Simulation summary

DFT (r2SCAN) run on As2ThU (space group P4/mmm) finished: total magnetization per formula unit = 0.00 μB
r2SCAN+rVV10 run on Ge2InS (space group P-3m1) finished: total magnetization per formula unit = 0.00 μB
DFT (r2SCAN) run on Fe2P2Pr (space group I4/mmm) (remark: 4f moments left out) finished: total magnetization per formula unit = 0.00 μB
DFT (PBEsol) run on Sc3CrO6 (space group R-3) (remark: in its own antiferromagnetic order) finished: total magnetization per formula unit = 0.00 μB
rVV10 run on FeSO4 (space group Pnma) (remark: in its own antiferromagnetic order) finished: total magnetization per formula unit = 0.00 μB
hybrid DFT (HSE06) run on Mg3Te4Zn (space group Pmn21) finished: total magnetization per formula unit = 0.00 μB
AM05+SOC run on L12 In3U (remark: not the ground state) finished: total magnetization per formula unit = 2.33 μB
r2SCANh run on InS3Sc (space group I41/amd) finished: total magnetization per formula unit = 0.00 μB
r2SCAN+rVV10 run on AgAlSe4Si (space group I-4) finished: total magnetization per formula unit = 0.00 μB
DFT (r2SCAN) run on Li3Np2ScSe6 (space group C2/m) finished: total magnetization per formula unit = 8.00 μB
DFT (r2SCAN) run on Ta5Mn4Pd (space group P4/mmm) finished: total magnetization per formula unit = 0.00 μB
hybrid DFT (HSE06) run on Co4FeMn3 (space group P4/mmm) finished: total magnetization per formula unit = 19.41 μB